* MnCo3Pt2Pd2 (Pmmm): MACE-MPA-0 (machine-learned potential) unit cell volume 109.8 Å³, number of atoms in the cell 8
* Ca2AsPS6 (R3, rhombohedral): r²SCAN+D3(BJ) volume of the unit cell (hexagonal axes, 30 atoms) 724.5 Å³, volume per atom 24.15 Å³
* Cs2SI2Cl2Br2 (Fmmm): PET-MAD-S 1.6 (machine-learned potential) cell volume V (Z = 4) 1277 Å³
* KH2S3 (P1): r²SCAN+rVV10 unit cell volume 263.6 Å³, number of atoms in the cell 12
* La2Y2OsBr4 (C2/c, monoclinic): r2SCAN meta-GGA volume of the unit cell (36 atoms) 1132 Å³
* Nb3P (I-4): r2SCAN meta-GGA cell volume V (32 atoms) 527.4 Å³, volume per atom 16.48 Å³
* SnSb7 (R-3, rhombohedral): r2SCAN meta-GGA unit-cell volume (hexagonal axes) 724.7 Å³, number of formula units Z 3
* SrIrGe2 (R-3m, rhombohedral): MACE-MPA-0 (machine-learned potential) volume of the conventional unit cell (hexagonal axes) 261.4 Å³, number of formula units Z 3
* Ba3Al4Ge4 (Immm, orthorhombic): r2SCAN meta-GGA unit-cell volume 566.1 Å³, number of formula units Z 2
* Cu2ZnHfS4 (P-42m): r2SCAN meta-GGA volume of the unit cell (Z = 1) 157.4 Å³
* Zn2Al2S2Se3 (P-3m1): rev-vdW-DF2 unit cell volume (9 atoms) 192.4 Å³, volume per atom 21.37 Å³
* Pd2CuSn (P-6m2, hexagonal): PW91 unit cell volume (4 atoms) 74.64 Å³
* Hg2AlIn3Se8 (C2, monoclinic): DFT (PBEsol) unit cell volume 775.7 Å³, number of atoms in the cell 28
* Pb2TeSeO6 (Pm, monoclinic): DFT (PBEsol) cell volume V 161.9 Å³, number of atoms in the cell 10, volume per atom 16.19 Å³
* Ta2NbAu2 (I4/mmm, tetragonal): r2SCAN meta-GGA unit cell volume 175.9 Å³, number of atoms in the cell 10, volume per atom 17.59 Å³
* Si2Se3 (C2, monoclinic): r2SCAN meta-GGA volume of the conventional unit cell 556.6 Å³, number of formula units Z 4, volume per atom 27.83 Å³